{"compound": "Rb2TlFeCl6", "space_group": "R-3m", "method": "r2SCAN+U+rVV10 shifted to the HSE06 gap", "RI (long-wavelength limit)": 1.95, "high-frequency dielectric constant": 3.81, "589 nm refractive index": 2.29, "double refraction at long wavelengths": 0.075, "optical birefringence at 589 nm": 0.151, "photon energy hν at the 1 per micron onset of direct absorption [eV]": 2.30}
{"compound": "Mg₅NiRh₅P", "space_group": "#12", "system": "middle dopant pair", "method": "AM05", "average DOS within approximately ±0.4 eV of the Fermi level [states/eV per atom]": 0.330}
{"compound": "barium aluminum tantalate", "space_group": "#166", "method": "r2SCAN meta-GGA", "zz component of the Ta electric-field-gradient tensor in its principal axis system [×10²¹ V/m²]": -0.99, "ηQ(Ta)": 0.00, "modulus of the tantalum nuclear quadrupole coupling e²Qq/h [MHz]": 76.0, "highest pure quadrupole resonance frequency of tantalum [MHz]": 16.3}
{"compound": "LaAcS₃", "space_group": "#62", "method": "r2SCAN+rVV10", "mean atomic volume [Å³/atom]": 26.3}
{"compound": "Ti2Ge", "space_group": "P-62m", "method": "r2SCAN meta-GGA", "maximum phonon energy [meV]": 45}
{"compound": "CVMo", "space_group": "#164", "system": "superlattice, 4/4 stacking", "method": "PET-MAD-S 1.6 (machine-learned potential)", "formation energy from the elements [eV atom⁻¹]": -0.34}
{"compound": "KCdZnF₆", "space_group": "#149", "method": "r2SCAN meta-GGA", "electronic DOS at the Fermi energy [per eV per atom]": 0.66}
{"compound": "Zn₂NiF₆", "space_group": "#12", "method": "r2SCAN+U", "Zn 3d orbital occupancy per atom": 9.9, "Zn 3d-band center vs. VBM (occupied states) [eV]": -2.98, "Ni 3d orbital occupancy per atom": 8.1, "Ni 3d-band center vs. VBM (occupied states) [eV]": -2.11, "F 2p orbital occupancy per atom": 5.8, "F 2p-band center vs. VBM (occupied states) [eV]": -2.87}
{"compound": "TlLaIn₄I₈", "space_group": "#82", "method": "r2SCAN+rVV10", "net magnetic moment μ [Bohr magnetons per atom]": 0.00}
{"compound": "MnAl₂Te₄", "space_group": "#121", "system": "temperature: 600 K", "method": "r2SCAN+rVV10", "cubic anharmonic force as a percentage of the harmonic force at classical thermal displacements": 27, "four-phonon share of heat-carrying phonon scattering in per cent": 20, "percentage contribution of tunneling to thermal conductivity": 3}
{"compound": "Zr12Co6In", "space_group": "Im-3", "method": "r2SCAN meta-GGA", "formation energy from the elements [eV atom⁻¹]": -0.16}
{"compound": "gold(III) oxide", "space_group": "#43", "system": "F substituting for O, 8a site (0, 0, 0.06), in equilibrium with the host's decomposition products", "method": "r2SCAN with HSE06 band edges", "energy of formation for net charge +1 with the electron chemical potential at the VBM [eV]": -0.82, "energy of formation for net charge 0 with the electron chemical potential at the VBM [eV]": 0.70, "energy of formation for net charge -1 with the electron chemical potential at the VBM [eV]": 2.76}